{"formula": "4H-Ge", "sg": "P63/mmc", "xc": "GFN1-xTB (tight binding)", "unit-cell volume [Å³]": 195.0, "number of atoms in the cell": 8}
{"formula": "In2Al3GaAs4P2", "sg": "Cm", "xc": "HSE", "unit cell volume [Å³]": 571.6, "number of formula units Z": 2}
{"formula": "alpha-WB", "sg": "I41/amd", "xc": "r²SCAN", "volume of the conventional unit cell (16 atoms) [Å³]": 165.9}
{"formula": "CsGeIBr2", "sg": "P4/mmm", "xc": "r2SCAN+rVV10", "conventional cell volume (5 atoms) [Å³]": 178.2}
{"formula": "rhombohedral PtCoNiPdSi8", "sg": "R3m", "xc": "PET-OMat-S (machine-learned potential)", "unit cell volume (hexagonal axes) [Å³]": 526.4, "number of formula units Z": 3}
{"formula": "cubic VMnFeSi", "sg": "F-43m", "xc": "r²SCAN", "conventional cell volume (Z = 4) [Å³]": 173.8, "volume per atom [Å³]": 10.86}
{"formula": "triclinic TaNbSe5", "sg": "P1", "xc": "r²SCAN", "volume of the unit cell (21 atoms) [Å³]": 564.7}
{"formula": "trigonal Ba3Ga3Si2SbO14", "sg": "P321", "xc": "HSE", "unit-cell volume [Å³]": 326.3, "number of formula units Z": 1}
{"formula": "trigonal NaLi2AcBi2", "sg": "P-3m1", "xc": "PET-OMat-S (machine-learned potential)", "unit cell volume (6 atoms) [Å³]": 166.1}
{"formula": "Ti", "sg": "Fm-3m", "xc": "SevenNet-0 (machine-learned potential)", "volume of the conventional unit cell (4 atoms) [Å³]": 69.60}
{"formula": "cubic tin (Sn)", "sg": "Ia-3", "xc": "GFN1-xTB (tight binding)", "unit cell volume (16 atoms) [Å³]": 479.7, "volume per atom [Å³]": 29.98}
{"formula": "Janus SnSSe", "sg": "P3m1", "xc": "PBE+D3(BJ)", "unit cell volume (3 atoms) [Å³]": 72.08, "volume per atom [Å³]": 24.03}
{"formula": "monoclinic TlIn4Cl2Br3", "sg": "C2/m", "xc": "r²SCAN", "volume of the conventional unit cell [Å³]": 697.6, "number of atoms in the cell": 20}
{"formula": "monoclinic Rb13NaMgGe16", "sg": "P21/c", "xc": "HSEsol", "cell volume V (62 atoms) [Å³]": 2248, "volume per atom [Å³]": 36.25}
{"formula": "rhombohedral SrCaS2", "sg": "R-3m", "xc": "PBEsol+D3(BJ)", "unit-cell volume (hexagonal axes) [Å³]": 282.8, "number of formula units Z": 3}
{"formula": "CsCl-type VFe", "xc": "r2SCAN+rVV10", "conventional cell volume (2 atoms) [Å³]": 24.88}